Simulation summary

La2 O9 Ti3 Y1 (P4/mmm, No. 123) was studied in MACE-MPA-0 (machine-learned potential), where its unit-cell volume (15 atoms) equals 183.1 Å³ and its volume per atom equals 12.21 Å³. Within WC, Ge1 Si6 Sn1 (Pm, No. 6) is found to have a cell volume V of 175.3 Å³, a number of formula units Z of 1 and a volume per atom of 21.91 Å³. As2 Fe2 Se1 Te1 (P-1, No. 2) was studied in r2SCAN, where its unit-cell volume equals 202.7 Å³ and its number of formula units Z equals 2. Within SevenNet-l3i5+D3(BJ) (machine-learned potential), Ag1 O2 Rb1 (Pmmm, No. 47) is found to have a unit-cell volume (Z = 1) of 71.15 Å³ and a volume per atom of 17.79 Å³. Ca1 Se5 Zn4 (I-4m2, No. 119) was studied in PBEsol, where its unit cell volume (Z = 2) equals 487.8 Å³. Ag2 Ba1 Sn3 (P6/mmm, No. 191) was studied in optB88-vdW, where its unit cell volume equals 165.4 Å³, its number of atoms in the cell equals 6 and its volume per atom equals 27.57 Å³. Within r2SCAN, CoBe3 (P3m1) is found to have a unit cell volume (12 atoms) of 97.68 Å³. Within r2SCAN+rVV10, Mg4SnAs4 (Pnma) is found to have a volume of the unit cell of 870.1 Å³ and a number of atoms in the cell of 36. Within PBE+U, Sr6Ru2MnO12 (C2/m) is found to have a conventional cell volume of 596.0 Å³ and a number of formula units Z of 2. Within MACE-MPA-0 (machine-learned potential), Ag1 Fe1 Li1 Te2 (C2/m, No. 12) (remark: not the ground state) is found to have a unit cell volume (10 atoms) of 264.9 Å³. Within PET-MAD-S 1.6 (machine-learned potential), Al5 As3 P2 (I-4m2, No. 119) is found to have a unit-cell volume of 438.7 Å³ and a number of formula units Z of 2. Within r2SCAN+rVV10, As2 Pb2 Sr1 (P-3m1, No. 164) is found to have a volume of the unit cell (5 atoms) of 153.8 Å³. Within rev-vdW-DF2, C2 Ge1 Sn3 (P3m1, No. 156) is found to have a conventional cell volume of 240.3 Å³ and a number of formula units Z of 2. Within HSE06+D3, Ta3N5 (Cmcm) is found to have a unit-cell volume of 399.7 Å³ and a number of atoms in the cell of 32. B4 C1 Hg3 N1 Ti5 (P3m1, No. 156) was studied in PBEsol, where its unit cell volume equals 171.2 Å³, its number of atoms in the cell equals 14 and its volume per atom equals 12.23 Å³. Ag1 Ni1 Pt2 Ti8 (P2/m, No. 10) was studied in EAM (force field), where its conventional cell volume equals 198.7 Å³, its number of formula units Z equals 1 and its volume per atom equals 16.56 Å³. bcc Fe (Im-3m) was studied in LAK (remark: doubtful), where its cell volume equals 25.17 Å³ and its number of atoms in the cell equals 2. Within r2SCAN+rVV10, Cu1 Pr1 Sb2 (P4/nmm, No. 129) is found to have a unit-cell volume of 193.2 Å³ and a number of atoms in the cell of 8. Within r2SCAN+U+rVV10, Na6Mn3Cl14 (P3) is found to have a unit cell volume (23 atoms) of 570.2 Å³. Cs2Zn3S4 (Ibam) was studied in r2SCAN, where its cell volume V (36 atoms) equals 927.0 Å³. Within rVV10, HfSnPtSe5S (P1) is found to have a cell volume of 227.4 Å³ and a number of formula units Z of 1. Within PET-OMat-S (machine-learned potential), Ga3AlP2As2 (Fmm2) is found to have a volume of the unit cell of 1424 Å³ and a number of atoms in the cell of 64. marcasite-type RuP2 (Pnnm) was studied in PBE+D3, where its unit cell volume equals 85.68 Å³ and its number of atoms in the cell equals 6. Ni1 Se8 Ta8 (Pnma, No. 62) was studied in r2SCAN, where its unit cell volume (Z = 4) equals 1340 Å³. HgSn2ZnS4 (C2/m) was studied in HSE06, where its unit cell volume equals 367.6 Å³ and its number of formula units Z equals 2. Within PBEsol, niobium monoxide (Pm-3m, No. 221) is found to have a volume of the unit cell of 73.50 Å³, a number of formula units Z of 3 and a volume per atom of 12.25 Å³. Within r2SCAN+rVV10, Cd1 Cs1 Rb1 Sn1 Te4 (P-42c, No. 112) is found to have a unit cell volume (16 atoms) of 597.1 Å³. Within PBEsol, Co1 Fe1 (Pm-3m, No. 221) is found to have a cell volume V (Z = 1) of 21.89 Å³. Pb4Pt3Sn5O24 (P2) was studied in r2SCAN+rVV10, where its unit cell volume equals 443.2 Å³ and its number of atoms in the cell equals 36. Within HSE06, silver orthoperiodate (R-3c, No. 167) is found to have a unit cell volume (hexagonal axes) of 1000 Å³ and a number of atoms in the cell of 72. Within r2SCAN, Ag1 In1 Sr1 Zn2 (Imm2, No. 44) is found to have a unit-cell volume of 226.8 Å³, a number of formula units Z of 2 and a volume per atom of 22.68 Å³. Hg1 S1 Se1 Zn1 (R3m, No. 160) was studied in PET-OMAD-S (machine-learned potential), where its unit cell volume (hexagonal axes) equals 284.3 Å³ and its number of atoms in the cell equals 12.